Task: estimate the HSE06 with spin–orbit coupling result for tetragonal BiCa4SbO (space group No. 107).
Answer: undoped Seebeck coefficient with scattering by density of states (600 K) -266 μV/K and undoped Seebeck coefficient with scattering by density of states (900 K) -214 μV/K

Task: estimate the r2SCAN with spin–orbit coupling result for tetragonal GaInMgTe4 (space group No. 82).
Answer: undoped Seebeck coefficient with scattering by density of states (900 K) -39 μV/K

Q: What does r2SCAN with spin–orbit coupling give for monoclinic CdAg2SiTeS3 (space group No. 8) (remark: The undoped crystal's own electrons and holes change the coefficient by 10 μV/K or more up to 10¹⁸ per cm³ at 900 K, and the second set's often at heavier doping and lower temperature too. Those values hang on the gap, and on giving electrons and holes the same relaxation time. r2SCAN usually makes a gap too narrow. HSE06 gives these bands a gap of 1.49 eV)?
A: The undoped Seebeck coefficient with scattering by density of states (600 K) is -794 μV/K and the undoped Seebeck coefficient with scattering by density of states (900 K) is -527 μV/K.

Q: What does r2SCAN with spin–orbit coupling give for Ba4AgSb3O12 (space group Im-3m) (remark: The undoped crystal's own electrons and holes change the coefficient by 10 μV/K or more up to 10¹⁹ per cm³ at 600 K and up to 10²⁰ at 900 K, and the second set's often at heavier doping and lower temperature too. Those values, of which some even have their sign reversed, hang on the gap, and on giving electrons and holes the same relaxation time. r2SCAN usually makes a gap too narrow. HSE06 gives these bands a gap of 1.23 eV)?
A: The undoped Seebeck coefficient with scattering by density of states (300 K) is -674 μV/K, the undoped Seebeck coefficient with scattering by density of states (600 K) is -344 μV/K and the undoped Seebeck coefficient with scattering by density of states (900 K) is -235 μV/K.

Q: What does r2SCAN with spin–orbit coupling give for orthorhombic AlMnSi (space group No. 62) (remark: The undoped crystal's own electrons and holes change the coefficient by 10 μV/K or more up to 10¹⁸ per cm³ at 600 K and up to 10¹⁹ at 900 K, and the second set's often at heavier doping and lower temperature too. Those values, of which some even have their sign reversed, hang on the gap, and on giving electrons and holes the same relaxation time)?
A: The undoped Seebeck coefficient with scattering by density of states (600 K) is 209 μV/K and the undoped Seebeck coefficient with scattering by density of states (900 K) is 112 μV/K.

Task: estimate the r2SCAN with spin–orbit coupling result for tetragonal Sn2RuNiNb2 (space group No. 122) (remark: The undoped crystal's own electrons and holes change the coefficient by 10 μV/K or more up to 10¹⁹ per cm³ at 600 K and up to 10²⁰ at 900 K, and the second set's often at heavier doping and lower temperature too. Those values, of which some even have their sign reversed, hang on the gap, and on giving electrons and holes the same relaxation time. HSE06 gives these bands a gap of 0.58 eV).
Answer: undoped Seebeck coefficient with scattering by density of states (300 K) 454 μV/K, undoped Seebeck coefficient with scattering by density of states (600 K) 204 μV/K and undoped Seebeck coefficient with scattering by density of states (900 K) 63 μV/K

Q: What does HSE06 with spin–orbit coupling give for monoclinic Hg3TeSe2 (space group No. 9)?
A: The undoped Seebeck coefficient with scattering by density of states (300 K) is -92 μV/K, the undoped Seebeck coefficient with scattering by density of states (600 K) is -72 μV/K and the undoped Seebeck coefficient with scattering by density of states (900 K) is -63 μV/K.

Task: estimate the HSE06 with spin–orbit coupling result for CuGeAsS (space group R3m).
Answer: undoped Seebeck coefficient with scattering by density of states (300 K) -680 μV/K, undoped Seebeck coefficient with scattering by density of states (600 K) -332 μV/K and undoped Seebeck coefficient with scattering by density of states (900 K) -222 μV/K

Task: estimate the r2SCAN with spin–orbit coupling result for trigonal SnBi4Te7 (space group No. 164) (remark: The undoped crystal's own electrons and holes change the coefficient by 10 μV/K or more up to 10¹⁹ per cm³ at 300 K, up to 10²⁰ at 600 K and up to 10²⁰ at 900 K, and the second set's often at heavier doping and lower temperature too. Those values, of which some even have their sign reversed, hang on the gap, and on giving electrons and holes the same relaxation time. r2SCAN usually makes a gap too narrow. HSE06 gives these bands a gap of 0.06 eV).
Answer: undoped Seebeck coefficient with scattering by density of states (600 K) -77 μV/K and undoped Seebeck coefficient with scattering by density of states (900 K) -81 μV/K

Q: What does r2SCAN with spin–orbit coupling give for Ag2S (space group P212121) (remark: The undoped crystal's own electrons and holes change the coefficient by 10 μV/K or more up to 10²⁰ per cm³ at 300 K, up to 10²⁰ at 600 K and up to 10²⁰ at 900 K, and the second set's often at heavier doping and lower temperature too. Those values, of which some even have their sign reversed, hang on the overlap, and on giving electrons and holes the same relaxation time. r2SCAN can close a real gap. HSE06 gives these bands a gap of 0.11 eV)?
A: The undoped Seebeck coefficient with scattering by density of states (300 K) is -123 μV/K, the undoped Seebeck coefficient with scattering by density of states (600 K) is -121 μV/K and the undoped Seebeck coefficient with scattering by density of states (900 K) is -110 μV/K.

Q: What does r2SCAN with spin–orbit coupling give for tetragonal AlPt2Zr2Sb (space group No. 122) (remark: The undoped crystal's own electrons and holes change the coefficient by 10 μV/K or more up to 10¹⁸ per cm³ at 900 K, and the second set's often at heavier doping and lower temperature too. Those values hang on the gap, and on giving electrons and holes the same relaxation time. HSE06 gives these bands a gap of 1.33 eV)?
A: The undoped Seebeck coefficient with scattering by density of states (600 K) is -486 μV/K and the undoped Seebeck coefficient with scattering by density of states (900 K) is -375 μV/K.

Q: What does HSE06 with spin–orbit coupling give for tetragonal GaCaN (space group No. 129)?
A: The undoped Seebeck coefficient with scattering by density of states (300 K) is -4 μV/K, the undoped Seebeck coefficient with scattering by density of states (600 K) is -9 μV/K and the undoped Seebeck coefficient with scattering by density of states (900 K) is -12 μV/K.